DFT results

compound; space group; system; method; remark; result
ZnIn4P4S; R3m; holes; r²SCAN + SOC; The undoped crystal's own electrons and holes change the coefficient by 10 μV/K or more up to 10¹⁸ per cm³ at 900 K, and the second set's often at heavier doping and lower temperature too. Those values hang on the gap, and on giving electrons and holes the same relaxation time. r2SCAN usually makes a gap too narrow. HSE06 gives these bands a gap of 1.36 eV; "thermoelectric power (TEP) at 300 K with doping of 1e+18 per cubic centimetre 470 μV K⁻¹; thermoelectric power (TEP) at 300 K with doping of 1e+19 per cubic centimetre 280 μV K⁻¹; thermoelectric power (TEP) at 300 K with doping of 1e+20 per cubic centimetre 131 μV K⁻¹"
In2Te3; I41md; holes; r²SCAN + SOC; -; "thermoelectric power (TEP) at 300 K with doping of 1e+18 per cubic centimetre 393 μV K⁻¹; thermoelectric power (TEP) at 300 K with doping of 1e+19 per cubic centimetre 208 μV K⁻¹; thermoelectric power (TEP) at 300 K with doping of 1e+20 per cubic centimetre 86 μV K⁻¹; thermoelectric power (TEP) at 300 K with doping of 1e+21 per cubic centimetre 38 μV K⁻¹"
cubic NdRh3C; Pm-3m, No. 221; free carriers (electrons); HSE06; -; "thermoelectric power (TEP) at 300 K with doping of 1e+18 per cubic centimetre -5 μV K⁻¹; thermoelectric power (TEP) at 300 K with doping of 1e+19 per cubic centimetre -5 μV K⁻¹; thermoelectric power (TEP) at 300 K with doping of 1e+20 per cubic centimetre -5 μV K⁻¹; thermoelectric power (TEP) at 300 K with doping of 1e+21 per cubic centimetre -5 μV K⁻¹"
Ba3Hf2O5S2; I4/mmm; holes; HSE06 + SOC; -; "thermoelectric power (TEP) at 300 K with doping of 1e+18 per cubic centimetre 663 μV K⁻¹; thermoelectric power (TEP) at 300 K with doping of 1e+19 per cubic centimetre 467 μV K⁻¹; thermoelectric power (TEP) at 300 K with doping of 1e+20 per cubic centimetre 283 μV K⁻¹; thermoelectric power (TEP) at 300 K with doping of 1e+21 per cubic centimetre 121 μV K⁻¹"
monoclinic Mg2HfTiN4; P2/m, No. 10; p-type carriers; HSE06 + SOC; -; "thermoelectric power (TEP) at 300 K with doping of 1e+18 per cubic centimetre 457 μV K⁻¹; thermoelectric power (TEP) at 300 K with doping of 1e+19 per cubic centimetre 268 μV K⁻¹; thermoelectric power (TEP) at 300 K with doping of 1e+20 per cubic centimetre 129 μV K⁻¹; thermoelectric power (TEP) at 300 K with doping of 1e+21 per cubic centimetre 66 μV K⁻¹"
triclinic CaGe2O5; -; p-type carriers; HSE06 + SOC; -; "thermoelectric power (TEP) at 300 K with doping of 1e+18 per cubic centimetre 713 μV K⁻¹; thermoelectric power (TEP) at 300 K with doping of 1e+19 per cubic centimetre 514 μV K⁻¹; thermoelectric power (TEP) at 300 K with doping of 1e+20 per cubic centimetre 318 μV K⁻¹; thermoelectric power (TEP) at 300 K with doping of 1e+21 per cubic centimetre 136 μV K⁻¹"
monoclinic BaTe3O8; C2/c, No. 15; p-type carriers; HSE06 + SOC; -; "thermoelectric power (TEP) at 300 K with doping of 1e+18 per cubic centimetre 661 μV K⁻¹; thermoelectric power (TEP) at 300 K with doping of 1e+19 per cubic centimetre 463 μV K⁻¹; thermoelectric power (TEP) at 300 K with doping of 1e+20 per cubic centimetre 270 μV K⁻¹; thermoelectric power (TEP) at 300 K with doping of 1e+21 per cubic centimetre 101 μV K⁻¹"
hexagonal LiMg2RuH7; P63/mmc, No. 194; free carriers (electrons); HSE06 + SOC; -; "thermoelectric power (TEP) at 300 K with doping of 1e+18 per cubic centimetre -581 μV K⁻¹; thermoelectric power (TEP) at 300 K with doping of 1e+19 per cubic centimetre -384 μV K⁻¹; thermoelectric power (TEP) at 300 K with doping of 1e+20 per cubic centimetre -193 μV K⁻¹; thermoelectric power (TEP) at 300 K with doping of 1e+21 per cubic centimetre -62 μV K⁻¹"
tetragonal Bi4Ti3O12; I4/mmm, No. 139; p-type carriers; HSE06 + SOC; -; "thermoelectric power (TEP) at 300 K with doping of 1e+18 per cubic centimetre 527 μV K⁻¹; thermoelectric power (TEP) at 300 K with doping of 1e+19 per cubic centimetre 329 μV K⁻¹; thermoelectric power (TEP) at 300 K with doping of 1e+20 per cubic centimetre 133 μV K⁻¹; thermoelectric power (TEP) at 300 K with doping of 1e+21 per cubic centimetre 19 μV K⁻¹"
TlP5; Pmc21; holes; HSE06 + SOC; -; "thermoelectric power (TEP) at 300 K with doping of 1e+18 per cubic centimetre 589 μV K⁻¹; thermoelectric power (TEP) at 300 K with doping of 1e+19 per cubic centimetre 391 μV K⁻¹; thermoelectric power (TEP) at 300 K with doping of 1e+20 per cubic centimetre 205 μV K⁻¹; thermoelectric power (TEP) at 300 K with doping of 1e+21 per cubic centimetre 87 μV K⁻¹"
monoclinic Ag2CdSiTe3Se; Cm, No. 8; free carriers (electrons); r²SCAN + SOC; The undoped crystal's own electrons and holes change the coefficient by 10 μV/K or more up to 10¹⁸ per cm³ at 900 K, and the second set's often at heavier doping and lower temperature too. Those values hang on the gap, and on giving electrons and holes the same relaxation time. r2SCAN usually makes a gap too narrow. HSE06 gives these bands a gap of 1.01 eV; "thermoelectric power (TEP) at 300 K with doping of 1e+18 per cubic centimetre -216 μV K⁻¹; thermoelectric power (TEP) at 300 K with doping of 1e+19 per cubic centimetre -77 μV K⁻¹; thermoelectric power (TEP) at 300 K with doping of 1e+20 per cubic centimetre -45 μV K⁻¹"
rhombohedral Ag6TeO6; R-3, No. 148; p-type carriers; r²SCAN + SOC; The undoped crystal's own electrons and holes change the coefficient by 10 μV/K or more up to 10¹⁹ per cm³ at 600 K and up to 10²⁰ at 900 K, and the second set's often at heavier doping and lower temperature too. Those values, of which some even have their sign reversed, hang on the gap, and on giving electrons and holes the same relaxation time. r2SCAN usually makes a gap too narrow. HSE06 gives these bands a gap of 1.20 eV; "thermoelectric power (TEP) at 300 K with doping of 1e+18 per cubic centimetre 722 μV K⁻¹; thermoelectric power (TEP) at 300 K with doping of 1e+19 per cubic centimetre 526 μV K⁻¹; thermoelectric power (TEP) at 300 K with doping of 1e+20 per cubic centimetre 329 μV K⁻¹; thermoelectric power (TEP) at 300 K with doping of 1e+21 per cubic centimetre 137 μV K⁻¹"
monoclinic BaAl2As2; P21/c, No. 14; free carriers (electrons); HSE06 + SOC; -; "thermoelectric power (TEP) at 300 K with doping of 1e+18 per cubic centimetre -488 μV K⁻¹; thermoelectric power (TEP) at 300 K with doping of 1e+19 per cubic centimetre -295 μV K⁻¹; thermoelectric power (TEP) at 300 K with doping of 1e+20 per cubic centimetre -137 μV K⁻¹; thermoelectric power (TEP) at 300 K with doping of 1e+21 per cubic centimetre -44 μV K⁻¹"
CsH5P2O6; C2/c; electrons; r²SCAN + SOC; -; "thermoelectric power (TEP) at 300 K with doping of 1e+18 per cubic centimetre -574 μV K⁻¹; thermoelectric power (TEP) at 300 K with doping of 1e+19 per cubic centimetre -378 μV K⁻¹; thermoelectric power (TEP) at 300 K with doping of 1e+20 per cubic centimetre -192 μV K⁻¹; thermoelectric power (TEP) at 300 K with doping of 1e+21 per cubic centimetre -69 μV K⁻¹"
monoclinic AgGeF5; C2/c, No. 15; free carriers (electrons); HSE06 + SOC; -; "thermoelectric power (TEP) at 300 K with doping of 1e+18 per cubic centimetre -416 μV K⁻¹; thermoelectric power (TEP) at 300 K with doping of 1e+19 per cubic centimetre -224 μV K⁻¹; thermoelectric power (TEP) at 300 K with doping of 1e+20 per cubic centimetre -74 μV K⁻¹"
rhombohedral BiScSe3; R3m, No. 160; p-type carriers; HSE06 + SOC; -; "thermoelectric power (TEP) at 300 K with doping of 1e+18 per cubic centimetre 379 μV K⁻¹; thermoelectric power (TEP) at 300 K with doping of 1e+19 per cubic centimetre 190 μV K⁻¹; thermoelectric power (TEP) at 300 K with doping of 1e+20 per cubic centimetre 72 μV K⁻¹"
tetragonal KAgF4; I4/mcm, No. 140; free carriers (electrons); r²SCAN + SOC; The electrons are so heavy that they may hop rather than move in bands, which the calculation assumes; "thermoelectric power (TEP) at 300 K with doping of 1e+18 per cubic centimetre -756 μV K⁻¹; thermoelectric power (TEP) at 300 K with doping of 1e+19 per cubic centimetre -557 μV K⁻¹; thermoelectric power (TEP) at 300 K with doping of 1e+20 per cubic centimetre -359 μV K⁻¹; thermoelectric power (TEP) at 300 K with doping of 1e+21 per cubic centimetre -165 μV K⁻¹"
trigonal GaGeAsS; P3m1, No. 156; p-type carriers; HSE06 + SOC; -; "thermoelectric power (TEP) at 300 K with doping of 1e+18 per cubic centimetre 443 μV K⁻¹; thermoelectric power (TEP) at 300 K with doping of 1e+19 per cubic centimetre 250 μV K⁻¹; thermoelectric power (TEP) at 300 K with doping of 1e+20 per cubic centimetre 91 μV K⁻¹; thermoelectric power (TEP) at 300 K with doping of 1e+21 per cubic centimetre 26 μV K⁻¹"
CaSnO3; Cmcm; electrons; r²SCAN + SOC; -; "thermoelectric power (TEP) at 300 K with doping of 1e+18 per cubic centimetre -360 μV K⁻¹; thermoelectric power (TEP) at 300 K with doping of 1e+19 per cubic centimetre -174 μV K⁻¹; thermoelectric power (TEP) at 300 K with doping of 1e+20 per cubic centimetre -51 μV K⁻¹"
orthorhombic Sr5P4; Cmce, No. 64; p-type carriers; HSE06 + SOC; -; "thermoelectric power (TEP) at 300 K with doping of 1e+18 per cubic centimetre 540 μV K⁻¹; thermoelectric power (TEP) at 300 K with doping of 1e+19 per cubic centimetre 342 μV K⁻¹; thermoelectric power (TEP) at 300 K with doping of 1e+20 per cubic centimetre 150 μV K⁻¹; thermoelectric power (TEP) at 300 K with doping of 1e+21 per cubic centimetre 18 μV K⁻¹"
tetragonal NbVO5; P4/nmm, No. 129; p-type carriers; r²SCAN + SOC; -; "thermoelectric power (TEP) at 300 K with doping of 1e+18 per cubic centimetre 728 μV K⁻¹; thermoelectric power (TEP) at 300 K with doping of 1e+19 per cubic centimetre 530 μV K⁻¹; thermoelectric power (TEP) at 300 K with doping of 1e+20 per cubic centimetre 337 μV K⁻¹; thermoelectric power (TEP) at 300 K with doping of 1e+21 per cubic centimetre 158 μV K⁻¹"
cubic Rb2LiDyBr6; Fm-3m, No. 225; free carriers (electrons); r²SCAN + SOC; -; "thermoelectric power (TEP) at 300 K with doping of 1e+18 per cubic centimetre -614 μV K⁻¹; thermoelectric power (TEP) at 300 K with doping of 1e+19 per cubic centimetre -417 μV K⁻¹; thermoelectric power (TEP) at 300 K with doping of 1e+20 per cubic centimetre -231 μV K⁻¹; thermoelectric power (TEP) at 300 K with doping of 1e+21 per cubic centimetre -98 μV K⁻¹"